DFT results

rhombohedral CsHoS2 (space group No. 166)
functional: r²SCAN+rVV10
elastic constant (C11): 91.2 GPa
elastic constant (C12): 24.7 GPa
elastic constant (C13): 27.6 GPa
elastic constant (C33): 98.9 GPa
elastic constant (C44): 29.0 GPa
elastic constant (C14): 11.1 GPa